Computed values

Within DFT (r2SCAN), cubic CaMgNiH$_{4}$ (P2$_{1}$3) is found to have a static relative permittivity of 23.